Simulation summary

V10Ge3Si3 (Fmm2) / r2SCAN meta-GGA / E above hull: 37 meV/atom / cohesive energy: 5.02 eV per atom / electronic DOS g(E$_{F}$): 0.39 per eV per atom / Sommerfeld constant without mass enhancement: 14.7 mJ/(mol K²) / ρ$_{calc}$: 6.31 g/cm^3
CuFe$_{2}$InSe$_{4}$ (I$\bar{4}$2m, tetragonal) / r2SCAN meta-GGA / vibrational entropy S$_{vib}$ at T = 50 K: 45.6 J/(mol K) / vibrational entropy S$_{vib}$ at T = 100 K: 117.6 J/(mol K) / vibrational entropy S$_{vib}$ at T = 200 K: 228.8 J/(mol K) / vibrational entropy S$_{vib}$ at T = 298 K: 302.4 J/(mol K) / vibrational entropy S$_{vib}$ at T = 600 K: 438.4 J/(mol K) / vibrational entropy S$_{vib}$ at T = 1000 K: 539.2 J/(mol K)
Ni$_{2}$MnFe$_{3}$(PO$_{4}$)$_{6}$ (R3, rhombohedral) / r2SCAN+U / E above hull: 45 meV/atom / electronic DOS g(E$_{F}$): 0.24 per eV per atom / Sommerfeld constant without mass enhancement: 20.2 mJ/(mol K²) / ρ$_{calc}$: 3.57 g/cm^3
Mo3Co3C (Fd-3m) / r2SCAN meta-GGA / vibrational entropy S$_{vib}$ at T = 50 K: 13.3 J/(mol K) / vibrational entropy S$_{vib}$ at T = 100 K: 56.7 J/(mol K) / vibrational entropy S$_{vib}$ at T = 200 K: 135.8 J/(mol K) / vibrational entropy S$_{vib}$ at T = 298 K: 193.2 J/(mol K) / vibrational entropy S$_{vib}$ at T = 600 K: 305.9 J/(mol K) / vibrational entropy S$_{vib}$ at T = 1000 K: 393.4 J/(mol K)
Ba$_{5}$P$_{2}$O$_{2}$ (Fmmm, orthorhombic) / r2SCAN+rVV10 / heat capacity at constant volume (50 K): 97.2 J/(mol K) / heat capacity at constant volume (100 K): 158.4 J/(mol K) / heat capacity at constant volume (200 K): 200.7 J/(mol K) / heat capacity at constant volume (298 K): 212.4 J/(mol K) / heat capacity at constant volume (600 K): 221.4 J/(mol K) / heat capacity at constant volume (1000 K): 223.2 J/(mol K)
CaPb$_{2}$Nb$_{3}$O$_{9}$ (P$\bar{3}$m1, trigonal) / PBEsol+DMFT / electronic specific heat coefficient: 12.15 mJ/(mol K²)
Ti4CN (P21/c) / r2SCAN+DMFT at 600 K with a fixed double counting / magnetic-ion contribution to the states at the poorer edge of the DMFT gap (0 if there is no gap or a wide band sets it): 0.00 % / electronic heat capacity coefficient by DMFT: 8.76 mJ/(mol K²)
LaYRuPd (F$\bar{4}$3m, cubic) / PBEsol+DMFT / electronic specific heat coefficient: 7.028 mJ/(mol K²)